Simulation summary

| formula | symmetry | functional | result |
|---|---|---|---|
| Au4Bi2InSb | I4/mmm, No. 139 | r2SCAN+rVV10 | reflectance (450 nm) 83 %; reflectance (550 nm) 82 %; reflectance (633 nm) 83 %; reflectance (650 nm) 83 % |
| ScHf3Si4 | Pm | r2SCAN | colour CIELAB (L*) 75; colour CIELAB (a*) 1; colour CIELAB (b*) 5; colour CIELAB (C*) 5 |
| Mg4MnTe5 | I-4, No. 82 | r2SCAN+rVV10 | sizes of spin moments (with spin-orbit coupling, Mn) 4.41 μB |
| La5NiGe3 | P63/mcm | r2SCAN | colour CIELAB (L*) 76; colour CIELAB (a*) -2; colour CIELAB (b*) 0.00; colour CIELAB (C*) 2 |